Computed values

Q: What does GGA-PBEsol give for InCd2PN4 (Pmn21, No. 31)?
A: The Debye characteristic temperature from elastic data is 423.7 K.

Task: estimate the PET-OMat-S (machine-learned potential) result for VScNO (P4/mmm, No. 123).
Answer: Debye characteristic temperature from elastic data 713.3 K

Task: estimate the GGA-PBEsol result for RhV (Pmma, No. 51).
Answer: Debye characteristic temperature from elastic data 445.7 K

Task: estimate the MACE-MPA-0 (machine-learned potential) result for V2AlZn5 (C222).
Answer: Debye characteristic temperature from elastic data 319.3 K

Task: estimate the HSE result for Au4TiMg (Cmmm, No. 65).
Answer: Debye characteristic temperature from elastic data 250.1 K

Task: estimate the GGA-PBEsol result for TiAuAl (P-6m2).
Answer: Debye characteristic temperature from elastic data 352.2 K

Q: What does r²SCAN give for NiPt2Ir3 (C2/m, No. 12)?
A: The Debye characteristic temperature from elastic data is 370.0 K.

Q: What does GGA-PBEsol give for Au2La3Si4 (C2/m, No. 12)?
A: The Debye characteristic temperature from elastic data is 324.2 K.

Q: What does GGA-PBEsol give for InGa3As2Sb2 (Pm)?
A: The Debye characteristic temperature from elastic data is 258.3 K.

Task: estimate the r²SCAN result for V4Hf3N7 (C2/m, No. 12).
Answer: Debye characteristic temperature from elastic data 592.8 K